Calculated properties

Q: What does r²SCAN give for CaAu<sub>8</sub>Bi<sub>3</sub> [R3m]?
A: The permittivity at 633 nm (ε1) is -2.1 and the permittivity at 633 nm (ε2) is 29.

Task: estimate the r²SCAN+rVV10 result for 1L ZrNCl in contact with Pt(111).
Answer: unrelaxed work of separation 0.422 J/m², spacing 3.16 Å, work function of the contact 5.84 eV and change of vacuum level on adding the sheet -0.661 eV